Simulation summary

BaN₂ in C2/c was studied in PET-MAD-S 1.6 (machine-learned potential), where its unit cell volume equals 217.6 Å³, its number of formula units Z equals 4 and its volume per atom equals 18.13 Å³.